DFT results

[vdW-DF2] Ag3F8H4Li in No. 166: unit cell volume (hexagonal axes, Z = 3) = 649.9 Å³
[CHGNet 0.3.0 (machine-learned potential)] LiO2V in No. 160 (remark: doubtful: it relaxed to a cell whose proportions differ from the given one's by over 8%): unit cell volume (hexagonal axes) = 118.9 Å³, number of atoms in the cell = 12
[DFT-HSE06] Au3In3Pd2 in No. 189: unit cell volume (Z = 1) = 147.3 Å³
[DFT-PBEsol] Ag2BaMnSe4 in No. 23: unit cell volume = 389.5 Å³, number of atoms in the cell = 16
[DFT-PBEsol] SrN in C2/m: unit cell volume (Z = 8) = 331.5 Å³, volume per atom = 20.72 Å³
[PBE+D3(BJ)] S3SeTaW in No. 156: unit cell volume (Z = 1) = 112.3 Å³, volume per atom = 18.72 Å³
[r2SCAN+rVV10] BiS5Sb2 in No. 5: unit cell volume = 3232 Å³, number of atoms in the cell = 128
[PBE+D4] AgF2H in No. 166: unit cell volume (hexagonal axes, Z = 3) = 173.1 Å³, volume per atom = 14.43 Å³
[DFT-PBEsol] SnCSi8 in Cm: unit cell volume (20 atoms) = 373.8 Å³
[r2SCAN+rVV10] AgMoSSb in No. 160: unit cell volume (hexagonal axes, 12 atoms) = 235.9 Å³, volume per atom = 19.66 Å³
[DFT-r2SCAN] La6TeS12 in R-3: unit cell volume (hexagonal axes, Z = 3) = 1559 Å³
[CHGNet 0.3.0+D3(BJ) (machine-learned potential)] CsF6In2K in No. 146: unit cell volume (hexagonal axes) = 595.3 Å³, number of formula units Z = 3, volume per atom = 19.84 Å³